Ti3O3N2 [Cm], Cl on O's site, site 2a at 0.91 0 0.56; HSE06 hybrid DFT; (+/0) CTL above the VBM 2.96 eV; (+/0) CTL below the CBM 0.01 eV
low quartz (silicon dioxide), copper–nitrogen defect pair (Cuᵢ–N_O); PBE0 (remark: the host may rearrange around N_O–Cu_i(-2)); (0/2−) CTL above the VBM 7.21 eV
MgCd2ZnSe4 [I-4], Cd vacancy, site 2c at 0 0.5 0.25; r2SCAN+rVV10 with HSE06 band edges; (−/2−) CTL above the VBM 1.28 eV; (−/2−) CTL below the CBM 0.94 eV
AgCuAl₂Se₄ [I4̄2m], aluminum antisite on the copper site (Al_Cu); HSE06 hybrid DFT (remark: further charges may be stable); (2+/0) CTL above the VBM 1.48 eV; (2+/0) CTL below the CBM 0.27 eV
silicon(IV) selenide [P2₁/c], silicon-site phosphorus (P_Si), 4e Wyckoff site, (x, y, z) = (0.36, 0.2, 0.36); r2SCAN+rVV10 with HSE06 band edges; (+/0) CTL above the VBM 1.61 eV; (+/0) CTL below the CBM 1.63 eV; (0/−) CTL above the VBM 1.92 eV; (0/−) CTL below the CBM 1.33 eV
Sn2TeSe6 [C2/m], Er on Te's site; r2SCAN+rVV10 with HSE06 band edges (remark: 4f levels left out); (0/−) CTL above the VBM 0.01 eV; (0/−) CTL below the CBM 0.58 eV
Mg₂ZnSeS₂ [Cmc2₁], zinc vacancy (V_Zn); r2SCAN with HSE06 band edges; (2+/0) CTL above the VBM 0.91 eV; (2+/0) CTL below the CBM 2.90 eV; (0/−) CTL above the VBM 1.34 eV; (0/−) CTL below the CBM 2.47 eV; (−/2−) CTL above the VBM 1.72 eV; (−/2−) CTL below the CBM 2.09 eV
Ba3Sr4O7 [Immm], La on Sr's site, site 4i at 0 0 0.43; r2SCAN with HSE06 band edges; (+/0) CTL above the VBM 3.85 eV; (+/0) CTL below the CBM 0.00 eV